formula & functional & theoretical band gap [eV] \\
\hline
BaNiO3-type barium zirconium selenide & hybrid DFT (HSE06) & 0.00 \\